BaIrO2 (space group Cmcm) | r2SCAN | density of states N(E) averaged over approximately EF ± 0.2 eV 0.406 states/eV per atom
tetragonal YbRu₂Si₂ (space group I4/mmm, tetragonal) | HSE06 | density of states N(E) averaged over approximately EF ± 0.2 eV 0.244 states/eV per atom
Ti2FeIr2CuGa2 (space group P-4m2), -0.5% biaxial strain in the (001) plane | AM05 | density of states N(E) averaged over approximately EF ± 0.2 eV 0.538 states/eV per atom | spin polarisation near the Fermi level 22.67 % | highest spin magnetic moment among all atomic sites 0.908 Bohr magnetons
monoclinic ordered NbW₀.₅Mo₀.₅ (space group C2/m, monoclinic) | LDA (VWN) | density of states N(E) averaged over approximately EF ± 0.2 eV 0.645 states/eV per atom | average band velocity magnitude at EF 7.043 10⁵ m/s
rhombohedral YNiAl₄Sn₂ (space group R3̄m, rhombohedral) | r2SCAN | density of states N(E) averaged over approximately EF ± 0.2 eV 0.202 states/eV per atom
tetragonal AgPbSBr (space group P4/nmm, tetragonal) | HSE06 | density of states N(E) averaged over approximately EF ± 0.2 eV 0.107 states/eV per atom
tetragonal ordered Ta₀.₅Nb₁.₅Se (space group P4mm, tetragonal), under biaxial strain of +3% in the (001) plane, other dimensions fixed | HSE12s+SOC | density of states N(E) averaged over approximately EF ± 0.2 eV 0.469 states/eV per atom
monoclinic HgPbMn₂Te₄ (space group C2/m, monoclinic), lattice parameters set to HgPbZn₂Te₄ values | r2SCAN | density of states N(E) averaged over approximately EF ± 0.2 eV 0.401 states/eV per atom | spin polarisation near the Fermi level 39.73 % | highest spin magnetic moment among all atomic sites 4.271 Bohr magnetons
Ca3Al4Sn2 (space group P-62m) | WC (remark: doubtful) | density of states N(E) averaged over approximately EF ± 0.2 eV 0.320 states/eV per atom
orthorhombic Zr₂CB (space group Pmma, orthorhombic) | r2SCAN | density of states N(E) averaged over approximately EF ± 0.2 eV 0.366 states/eV per atom
NaCl-type indium(II) telluride, uniaxial strain ∥ [110]: +1% | r²SCAN+D3(BJ) | density of states N(E) averaged over approximately EF ± 0.2 eV 0.459 states/eV per atom | average band velocity magnitude at EF 9.866 10⁵ m/s | total energy per atom referenced to zero strain 0.352 meV/atom | axial stress under uniaxial loading (tensile positive) 0.443 GPa
alpha-ThSi2-type LaGe2 (space group I41/amd), +0.5% uniaxial strain along [001] | PBEsol | density of states N(E) averaged over approximately EF ± 0.2 eV 0.384 states/eV per atom